r²SCAN run on GdRe₄Si₂ [Pnnm, no. 58] finished: S_vib(50 K) = 16.8 J/(mol K), S_vib(100 K) = 64.4 J/(mol K), S_vib(200 K) = 147.7 J/(mol K), S_vib(298 K) = 207.2 J/(mol K), S_vib(600 K) = 322.7 J/(mol K), S_vib(1000 K) = 410.2 J/(mol K)
r²SCAN run on Y₃Zn₉Ga₂ [Immm, no. 71] finished: E_above_hull = 50 meV per atom, cohesive energy Ec = 2.65 eV per atom, DOS at EF = 0.40 per eV per atom, unrenormalized Sommerfeld coefficient γ0 = 13.0 mJ/(mol K²), density = 6.67 g/cm3
r²SCAN+rVV10 run on Ge₃₃Te₄₇Se₂₀ glass (at.%) (remark: a learned potential made the glass) finished: S_vib at T = 300 K = 5.39 k_B per atom, ZPVE = 22.8 meV per atom
r²SCAN+rVV10 run on CuInCrTe₃ [P2₁/m, no. 11] finished: E_above_hull = 93 meV per atom, cohesive energy Ec = 3.29 eV per atom, DOS at EF = 0.33 per eV per atom, unrenormalized Sommerfeld coefficient γ0 = 4.68 mJ/(mol K²), density = 6.70 g/cm3, formation enthalpy with spin-orbit coupling = -0.278 eV per atom
r²SCAN run on Ba₂Ag₂TeSeF₂ [P4mm, no. 99] finished: Cv (T = 50 K) = 96.0 J/(mol K), Cv (T = 100 K) = 152.8 J/(mol K), Cv (T = 200 K) = 184.8 J/(mol K), Cv (T = 298 K) = 192.8 J/(mol K), Cv (T = 600 K) = 197.6 J/(mol K), Cv (T = 1000 K) = 199.2 J/(mol K)
r²SCAN run on SrRh₂SnAs [P4/nmm, no. 129] finished: E_above_hull = 23 meV per atom, cohesive energy Ec = 4.53 eV per atom, DOS at EF = 0.67 per eV per atom, unrenormalized Sommerfeld coefficient γ0 = 7.85 mJ/(mol K²), density = 8.06 g/cm3, formation enthalpy with spin-orbit coupling = -0.769 eV per atom
r²SCAN run on Ag7PbF12 [Cm] finished: E_above_hull = 34 meV per atom, cohesive energy Ec = 3.10 eV per atom, DOS at EF = 0.24 per eV per atom, unrenormalized Sommerfeld coefficient γ0 = 11.2 mJ/(mol K²), density = 6.46 g/cm3, formation enthalpy with spin-orbit coupling = -1.404 eV per atom
PBEsol+DMFT run on WRu₃Si₂ [P4/mmm, no. 123] finished: electronic specific heat coefficient = 5.352 mJ/(mol K²)